First-principles data

compound & space group & functional & remark & result \\
\hline
Cs2VTe2Se & C2/m & r²SCAN+rVV10 shifted to the HSE06 gap & - & theoretical onset above band gap 0.13 eV; onset of direct absorption at 10 per μm 2.33 eV; direct absorption at 589 nm 0.12 per μm; efficiency of an ideal solar cell 0.5 μm thick by direct absorption 18.7 % \\
Hf2ZrNi4Sb4 & I-42m & r²SCAN shifted to the HSE06 gap & - & theoretical onset above band gap 0.43 eV; onset of direct absorption at 10 per μm 1.69 eV; direct absorption at 589 nm 44 per μm; efficiency of an ideal solar cell 0.5 μm thick by direct absorption 18.9 % \\
LaPd2H3 & Cc & r²SCAN shifted to the HSE06 gap & - & theoretical onset above band gap 0.09 eV; onset of direct absorption at 10 per μm 1.64 eV; direct absorption at 589 nm 36 per μm; efficiency of an ideal solar cell 0.5 μm thick by direct absorption 29.2 % \\
Bi2MgVO6 & P21/c & r²SCAN+U shifted to the HSE06 gap & - & theoretical onset above band gap 0.23 eV; onset of direct absorption at 10 per μm 2.96 eV; direct absorption at 589 nm 0.00 per μm; efficiency of an ideal solar cell 0.5 μm thick by direct absorption 6.6 % \\
Sr4Ce3PuN8 & R-3m & r²SCAN shifted to the HSE06 gap & - & theoretical onset above band gap 0.03 eV; onset of direct absorption at 10 per μm 2.21 eV; direct absorption at 589 nm 7.1 per μm; efficiency of an ideal solar cell 0.5 μm thick by direct absorption 30.7 % \\
Tl4GeSiS6 & P1 & r²SCAN+rVV10 shifted to the HSE06 gap & - & theoretical onset above band gap 0.33 eV; onset of direct absorption at 10 per μm 3.04 eV; direct absorption at 589 nm 0.00 per μm; efficiency of an ideal solar cell 0.5 μm thick by direct absorption 7.9 % \\
K2VAs2 & Ibam & r²SCAN+rVV10 shifted to the HSE06 gap & - & theoretical onset above band gap 0.00 eV; onset of direct absorption at 10 per μm 0.87 eV; direct absorption at 589 nm 2.9 per μm; efficiency of an ideal solar cell 0.5 μm thick by direct absorption 25.8 % \\
K2Ga3 & I4/mmm & r²SCAN shifted to the HSE06 gap & - & theoretical onset above band gap 0.26 eV; onset of direct absorption at 10 per μm 1.43 eV; direct absorption at 589 nm 55 per μm; efficiency of an ideal solar cell 0.5 μm thick by direct absorption 19.7 % \\
Ag2S3 & Fdd2 & r²SCAN+rVV10 shifted to the HSE06 gap & - & theoretical onset above band gap 0.06 eV; onset of direct absorption at 10 per μm 2.70 eV; direct absorption at 589 nm 3.6 per μm; efficiency of an ideal solar cell 0.5 μm thick by direct absorption 25.7 % \\
PtIrO4 & I41md & r²SCAN shifted to the HSE06 gap & - & theoretical onset above band gap 0.10 eV; onset of direct absorption at 10 per μm 1.27 eV; direct absorption at 589 nm 53 per μm; efficiency of an ideal solar cell 0.5 μm thick by direct absorption 29.4 % \\
Ba2Cu2US5 & C2/m & r²SCAN shifted to the HSE06 gap & - & theoretical onset above band gap 0.19 eV; onset of direct absorption at 10 per μm 2.55 eV; direct absorption at 589 nm 2.4 per μm; efficiency of an ideal solar cell 0.5 μm thick by direct absorption 21.8 % \\
SrLaCoRuO6 & Pc & r²SCAN+U shifted to the HSE06 gap & - & theoretical onset above band gap 0.15 eV; onset of direct absorption at 10 per μm 2.48 eV; direct absorption at 589 nm 0.00 per μm; efficiency of an ideal solar cell 0.5 μm thick by direct absorption 14.8 % \\
Ba6Fe8S15 & I4/m & r²SCAN shifted to the HSE06 gap & - & theoretical onset above band gap 0.04 eV; onset of direct absorption at 10 per μm 1.47 eV; efficiency of an ideal solar cell 0.5 μm thick by direct absorption 28.9 % \\
Ca2PuO6 & Pnnm & r²SCAN shifted to the HSE06 gap & - & theoretical onset above band gap 0.11 eV; onset of direct absorption at 10 per μm 2.78 eV; direct absorption at 589 nm 0.00 per μm; efficiency of an ideal solar cell 0.5 μm thick by direct absorption 11.1 % \\
KTbTe4 & P4/nbm & r²SCAN+rVV10 shifted to the HSE06 gap & 4f levels left out & theoretical onset above band gap 1.22 eV; onset of direct absorption at 10 per μm 1.99 eV; direct absorption at 589 nm 14 per μm; efficiency of an ideal solar cell 0.5 μm thick by direct absorption 5.9 % \\
Ga3O3N & Pm & r²SCAN shifted to the HSE06 gap & - & theoretical onset above band gap 0.55 eV; onset of direct absorption at 10 per μm 4.72 eV; direct absorption at 589 nm 0.00 per μm; efficiency of an ideal solar cell 0.5 μm thick by direct absorption 3.2 % \\